PET-OMAD-S (machine-learned potential) gives chalcopyrite CuGaTe2 (I-42d) a G_Hill of 22.38 GPa, an isotropic Young's modulus in the Voigt–Reuss–Hill (VRH) scheme of 58.89 GPa, a c11 of 71.30 GPa, a c12 of 44.42 GPa, a c13 of 44.01 GPa and a c33 of 71.27 GPa. As measured, it has a Young's modulus of 60.4 GPa (chalcopyrite, ultrasound). MACE-MPA-0 (machine-learned potential) predicts that AlGaNP (Pmm2, no. 25) has a G_Hill of 44.62 GPa and an isotropic Young's modulus in the Voigt–Reuss–Hill (VRH) scheme of 116.6 GPa. PET-MAD-S 1.6 (machine-learned potential) predicts that WRuO4 (P-421m) has a G_Hill of 98.36 GPa, an isotropic Young's modulus in the Voigt–Reuss–Hill (VRH) scheme of 259.5 GPa, a c11 of 310.6 GPa, a c12 of 223.4 GPa, a c13 of 182.6 GPa and a c33 of 351.7 GPa. PET-OMAD-S (machine-learned potential) gives D022 Ga3Ta a G_Hill of 57.08 GPa, an isotropic Young's modulus in the Voigt–Reuss–Hill (VRH) scheme of 149.7 GPa, a c11 of 189.9 GPa, a c12 of 145.4 GPa, a c13 of 68.42 GPa and a c33 of 248.7 GPa. PET-OMAD-S (machine-learned potential) gives face-centered cubic Pb a G_Hill of 8.08 GPa, an isotropic Young's modulus in the Voigt–Reuss–Hill (VRH) scheme of 22.66 GPa, a c11 of 44.44 GPa, a c12 of 36.13 GPa, a c44 of 12.57 GPa and a ν (Hill average) of 0.403. Experimentally, it has a shear modulus of 5.39 GPa (fcc), a Young's modulus of 16 GPa (fcc, 298 K), a C11 of 48 GPa (single crystal, 298 K), a C12 of 39 GPa (single crystal, 300 K), a C44 of 14 GPa (single crystal, 298 K) and a Poisson's ratio of 0.441 (291 K). PBEsol gives rocksalt CaS ((001)-plane biaxial strain: +0.8%) a G_Hill of 40.88 GPa, an isotropic Young's modulus in the Voigt–Reuss–Hill (VRH) scheme of 99.43 GPa, an E(ε) − E(0) of 1.312 meV atom⁻¹, a half-trace of the in-plane stress tensor (compression negative) of 1.171 GPa and a ν (Hill average) of 0.216. PBEsol predicts that TiSe2 (I41/amd, no. 141) has a G_Hill of 37.56 GPa, an isotropic Young's modulus in the Voigt–Reuss–Hill (VRH) scheme of 90.38 GPa, a c11 of 183.6 GPa, a c12 of 20.26 GPa, a c13 of 16.41 GPa and a c33 of 54.58 GPa. PBEsol gives α-KHF2 (I4/mcm) (at 8 GPa) a G_Hill of 19.98 GPa, an isotropic Young's modulus in the Voigt–Reuss–Hill (VRH) scheme of 54.61 GPa, a c11 of 98.21 GPa, a c12 of 63.77 GPa and a c13 of 53.16 GPa.